DFT results

| compound | space group | theory | result |
|---|---|---|---|
| TiVO4 | P-421m | PBE | unit cell volume (Z = 2) 124.1 Å³ |
| TiRhCoTl | F-43m | SevenNet-0 (machine-learned potential) | unit cell volume 250.7 Å³; number of formula units Z 4 |
| 2H-ScCuO2 | P63/mmc | MACE-MPA-0 (machine-learned potential) | unit cell volume 104.5 Å³; number of atoms in the cell 8 |
| SnGeSi8C10 | C222 | PBE | unit cell volume 446.8 Å³; number of formula units Z 2; volume per atom 11.17 Å³ |
| BaSc2HfO6 | P4/mmm | MACE-MPA-0 (machine-learned potential) | unit cell volume (10 atoms) 133.1 Å³; volume per atom 13.31 Å³ |
| In2ScAlO6 | C2/m | vdW-DF2 | unit cell volume (20 atoms) 238.4 Å³ |
| SrB2HfO6 | R-3c | SevenNet-l3i5 (machine-learned potential) | unit cell volume (hexagonal axes) 748.6 Å³; number of formula units Z 6 |
| Ta13Sn3 | Fm-3 | PBE | unit cell volume 1201 Å³; number of atoms in the cell 64; volume per atom 18.76 Å³ |
| PbZrO3 | Amm2 | r2SCAN | unit cell volume 146.8 Å³; number of formula units Z 2; volume per atom 14.68 Å³ |
| BiAlO3 | R3 | PBE | unit cell volume (hexagonal axes, Z = 6) 377.8 Å³ |
| defect chalcopyrite CdAl2S4 | I-4 | r2SCANh | unit cell volume 317.2 Å³; number of formula units Z 2 |
| MgZrIrTl | F-43m | PET-MAD-S 1.6 (machine-learned potential) | unit cell volume 296.9 Å³; number of formula units Z 4; volume per atom 18.56 Å³ |
| CsSn2Br4Cl | I4/mcm | r2SCAN+rVV10 | unit cell volume (Z = 4) 1043 Å³; volume per atom 32.60 Å³ |
| NiHf(BO3)2 | R-3 | r2SCAN+U | unit cell volume (hexagonal axes, 30 atoms) 290.1 Å³ |
| Hg2CdSe2S | Cmc21 | r2SCAN+rVV10 | unit cell volume (Z = 4) 663.1 Å³; volume per atom 27.63 Å³ |
| NiHf4S8 | C2/m | r2SCAN | unit cell volume (Z = 2) 518.7 Å³; volume per atom 19.95 Å³ |
| CsRb2CdCl5 | I4/mcm | r2SCAN+rVV10 | unit cell volume 1139 Å³; number of atoms in the cell 36; volume per atom 31.63 Å³ |
| Sr2VO4 | P-1 | r2SCAN+U | unit cell volume (56 atoms) 740.3 Å³ |
| ordered Sb2Se1.25S1.75 | Pm | PET-MAD-S 1.6+D3(BJ) (machine-learned potential) | unit cell volume 519.6 Å³; number of atoms in the cell 20; volume per atom 25.98 Å³ |
| SiGe3 | P3m1 | PBEsol | unit cell volume 177.1 Å³; number of formula units Z 2 |
| RbNa2Pa2O7 | I4/mmm | r2SCAN | unit cell volume 381.6 Å³; number of formula units Z 2 |
| La2Ga2Al | C2/m | r2SCAN | unit cell volume 504.4 Å³; number of atoms in the cell 20 |
| HfZr3Nb2N6 | P3m1 | PBEsol | unit cell volume 135.4 Å³; number of atoms in the cell 12 |
| TiW2NbC4 | Pmm2 | r2SCAN | unit cell volume (Z = 1) 86.73 Å³ |